crystal	symmetry	theory	remark	result
monoclinic Cs2BeGeTe4	Cc, no. 9	r2SCAN+rVV10	-	unit cell volume (Z = 8) 2372 Å³; volume per atom 37.07 Å³
tetragonal ScGaAl2N4	P-42m, no. 111	PET-OMat-S (machine-learned potential)	-	unit cell volume 95.26 Å³; number of formula units Z 1
cubic Sr2FeBiO6	Fm-3m, no. 225	LAK	not the ground state; doubtful	unit cell volume 546.7 Å³; number of atoms in the cell 40; volume per atom 13.67 Å³
K2Se3	Cmce	r²SCAN	-	unit cell volume 564.0 Å³; number of atoms in the cell 20
β-ErH2	Fm-3m, no. 225	r²SCAN	-	unit cell volume 137.2 Å³; number of formula units Z 4
tetragonal Ti3Mo2Cu	P4/mmm, no. 123	DFT-LDA	-	unit cell volume 87.15 Å³; number of formula units Z 1
trigonal LuCuCdAs2	P3m1, no. 156	r²SCAN	-	unit cell volume (5 atoms) 107.7 Å³
RbHgSbSe3	P21/c	r2SCAN+rVV10	-	unit cell volume 743.3 Å³; number of formula units Z 4; volume per atom 30.97 Å³